Mg₂STe in R3m
functional: AM05
unit cell volume (hexagonal axes): 341.4 Å³
number of formula units Z: 3

ZrCuAl2 in P4/mmm
functional: optB88-vdW
unit cell volume (Z = 1): 66.36 Å³
volume per atom: 16.59 Å³

AuBe in Pm-3m
functional: LDA
unit cell volume (2 atoms): 24.58 Å³

ScHfZnIn in P4mm
functional: MACE-MPA-0 (machine-learned potential)
unit cell volume: 80.64 Å³
number of formula units Z: 1

Hf₂Cu₄Te₅S in Cm
functional: GGA-PBEsol
unit cell volume: 552.4 Å³
number of formula units Z: 2

PaRa₂TlO₆ in R3̄
functional: r²SCAN
unit cell volume (hexagonal axes, 30 atoms): 516.3 Å³
volume per atom: 17.21 Å³

ScSr₂₆O₂₇ in Fm3̄m
functional: r²SCAN
unit cell volume: 3640 Å³
number of atoms in the cell: 216

Cu2SnSiS4 in I-42m
functional: SevenNet-l3i5 (machine-learned potential)
unit cell volume: 323.0 Å³
number of atoms in the cell: 16
volume per atom: 20.19 Å³

AlAu in Pnma
functional: vdW-DF-C09
remark: doubtful: it relaxed to a cell whose proportions differ from the given one's by over 8%
unit cell volume: 137.8 Å³
number of formula units Z: 4

CuCaO₂ in Cmmm
functional: r²SCAN
unit cell volume (16 atoms): 186.9 Å³
volume per atom: 11.68 Å³

BiBa₂ in R3̄m
functional: r²SCAN
unit cell volume (hexagonal axes): 538.9 Å³
number of atoms in the cell: 9

Ge₇Si₃ in Imm2
functional: GFN1-xTB (tight binding)
unit cell volume: 472.6 Å³
number of formula units Z: 2

A15 triniobium germanide
functional: r²SCAN
unit cell volume: 136.3 Å³
number of formula units Z: 2

GaV₄Ge in P4/mmm
functional: AM05
unit cell volume (6 atoms): 80.09 Å³

H₃PSe₄ in Cm
functional: MACE-MPA-0+D3(BJ) (machine-learned potential)
unit cell volume (Z = 2): 373.9 Å³

pyrite-type silicon diphosphide
functional: PBE+D3
unit cell volume: 182.2 Å³
number of atoms in the cell: 12

ZnSiSb2 in I-42d
functional: r²SCAN
unit cell volume: 439.2 Å³
number of atoms in the cell: 16

NiEu₂Si₁₂ in P4/nbm
functional: PBE+U
unit cell volume (30 atoms): 525.0 Å³

titanium monoaluminide in P6̄m2
functional: AM05
unit cell volume: 32.55 Å³
number of formula units Z: 1

NaAg3TiS4 in P-43m
functional: MACE-MPA-0 (machine-learned potential)
unit cell volume (Z = 1): 226.8 Å³
volume per atom: 25.20 Å³

RbLuCdF6 in P-6
functional: r²SCAN
unit cell volume (Z = 1): 119.9 Å³

TlLiCl₂ in I4/mcm
functional: r2SCANh
unit cell volume: 385.8 Å³
number of formula units Z: 4
volume per atom: 24.11 Å³

Ca2ZnHfS5 in Cmc21
functional: r²SCAN
unit cell volume: 770.4 Å³
number of formula units Z: 4

hcp palladium
functional: RPBE
unit cell volume (2 atoms): 31.65 Å³
volume per atom: 15.83 Å³